We ran DFT-LDA on ordered In0.5Ga0.5S in R3m and found that its lowest zone-center optical phonon frequency (negative if imaginary) is 57.88 cm⁻¹. We ran MEAM (force field) on dhcp palladium (uniaxial strain ∥ [11-20]: -0.8%) and found that its lowest zone-center optical phonon frequency (negative if imaginary) is 61.12 cm⁻¹. When C10H12N2 in P-1 is calculated with rVV10, the lowest zone-center optical phonon frequency (negative if imaginary) is 49.73 cm⁻¹. We ran DFT (r2SCAN) on Al2InN7Y4 in R3m and found that its lowest zone-center optical phonon frequency (negative if imaginary) is 64.02 cm⁻¹. We ran PET-MAD-S 1.6 (machine-learned potential) on HfFeIrIn in F-43m (+2.4% biaxial strain in the (110) plane, other dimensions held) and found that its lowest zone-center optical phonon frequency (negative if imaginary) is 143.4 cm⁻¹. When Mo5Ta3 in Im-3m is calculated with DFT (PBEsol), the lowest zone-center optical phonon frequency (negative if imaginary) is 141.2 cm⁻¹, the λ is 0.236 and the electronic mean free path ℓ at 300 K is 19.07 nm. When CsCuF5 in Immm is calculated with DFT (PBEsol), the lowest zone-center optical phonon frequency (negative if imaginary) is 54.75 cm⁻¹. We ran MACE-MPA-0 (machine-learned potential) on Mn14VCo in P4/mmm and found that its lowest zone-center optical phonon frequency (negative if imaginary) is -35.05 cm⁻¹. We ran DFT (r2SCAN) on ordered Sc0.75Ga0.25N in Cmmm and found that its lowest zone-center optical phonon frequency (negative if imaginary) is 91.11 cm⁻¹. We ran SG4 on MgSnN2 (magnesium tin nitride) in I4_1/amd and found that its lowest zone-center optical phonon frequency (negative if imaginary) is 157.2 cm⁻¹. When ordered Ga0.4Al0.6As in Cm is calculated with SevenNet-0 (machine-learned potential), the lowest zone-center optical phonon frequency (negative if imaginary) is 74.71 cm⁻¹. We ran DFT (PBEsol) on SrMgAu2Si2 in P-3m1 and found that its lowest zone-center optical phonon frequency (negative if imaginary) is 60.13 cm⁻¹, its phonon contribution to the basal-plane electrical resistivity at 300 K is 24.71 micro-ohm cm, its phonon-induced electrical resistivity in the c direction at 300 K is 59.29 micro-ohm cm, its λ is 0.716 and its electronic mean free path ℓ at 300 K is 6.856 nm. We ran DFT (PBEsol) on AgInS3Zn in Cm and found that its lowest zone-center optical phonon frequency (negative if imaginary) is 39.76 cm⁻¹. When Ti2Rh in I4/mmm (+0.5% biaxial strain in the (100) plane) is calculated with DFT (r2SCAN), the lowest zone-center optical phonon frequency (negative if imaginary) is 171.3 cm⁻¹. We ran PET-OMat-S (machine-learned potential) on AgMg6Rh in I4/mmm and found that its lowest zone-center optical phonon frequency (negative if imaginary) is 73.22 cm⁻¹. We ran DFT (PBEsol) on ordered Sr0.5Ca0.5HgSn in P3m1 and found that its lowest zone-center optical phonon frequency (negative if imaginary) is 55.30 cm⁻¹. When InLuSe2 in R-3m is calculated with DFT (r2SCAN), the lowest zone-center optical phonon frequency (negative if imaginary) is 36.72 cm⁻¹. When ordered YSi0.75Ge0.25 in Cm is calculated with DFT (r2SCAN), the lowest zone-center optical phonon frequency (negative if imaginary) is 113.0 cm⁻¹. When BPSi2 in I-42d (at 8 GPa) is calculated with DFT (PBEsol), the lowest zone-center optical phonon frequency (negative if imaginary) is 182.6 cm⁻¹. We ran r²SCAN+rVV10 on MoSe3Te3Zr2 in Cm (remark: not the ground state) and found that its lowest zone-center optical phonon frequency (negative if imaginary) is 59.43 cm⁻¹. We ran SevenNet-l3i5 (machine-learned potential) on F4O2OsRb2 in C2/m and found that its lowest zone-center optical phonon frequency (negative if imaginary) is 54.76 cm⁻¹. We ran rVV10 on C10H4N2S2 in P-1 (at 4 GPa) and found that its lowest zone-center optical phonon frequency (negative if imaginary) is 73.43 cm⁻¹. We ran PET-MAD-S 1.6 (machine-learned potential) on La2Mg2Pd in I4/mmm ((001) biaxial strain, ε = +1.5%) and found that its lowest zone-center optical phonon frequency (negative if imaginary) is 35.28 cm⁻¹. We ran MACE-MPA-0 (machine-learned potential) on HfSiTi in I4/mmm and found that its lowest zone-center optical phonon frequency (negative if imaginary) is 103.9 cm⁻¹.